Calculated properties

Q: What does DFT-r2SCAN give for ScNi2Ga (P63/mmc)?
A: The permittivity at 633 nm (ε1) is -3.8 and the permittivity at 633 nm (ε2) is 13.

Task: estimate the r2SCAN+rVV10 shifted to the HSE06 gap result for BiYRb$_{2}$Te$_{4}$ (P2/m).
Answer: refractive index at 589 nm (nearly perpendicular to the ab plane) 2.97, refractive index at 589 nm (at 5° from a) 3.58 and refractive index at 589 nm (along b) 3.65